Computed values

According to HISS, Al3 Cd3 O1 S2 Sb3 (space group Cm) has an energy relative to the composition-weighted average of CdAlSbS and CdAlSbO in their R3m forms of 2.396 meV/atom.